C10HgMn2O10 (space group P-1)
functional: rVV10
calculated electronic band gap: 2.6 eV

Na4CeTb3S8 (space group R-3m, No. 166)
functional: r²SCAN
remark: 4f levels left out
calculated electronic band gap: 0.7 eV

SrZrPd2 (space group P4/mmm), -0.5% biaxial strain in the (001) plane
functional: rMS-RPBEl
calculated electronic band gap: 0.0 eV

NiIrCuGe (space group F-43m, No. 216)
functional: HSE
calculated electronic band gap: 0.0 eV